[r2SCAN] scandium zirconium germanide (ScZrGe₄) (Pmmn), spin-orbit: if heavy: phonon-limited resistivity at 300 K along the best direction = 18.09 μΩ cm, ratio of the highest to the lowest resistivity by direction = 3.45, phonon-limited resistivity at 77 K by Ziman's formula in r2SCAN, with any correction for spin-orbit coupling = 3.46 μΩ cm, rise of the phonon-limited resistivity with temperature at 300 K in r2SCAN, with any correction for spin-orbit coupling = 0.368 % per K, Drude lifetime of the electrons at 300 K in r2SCAN, with any correction for spin-orbit coupling = 11.6 fs, plasma energy in r2SCAN, with any correction for spin-orbit coupling = 4.11 eV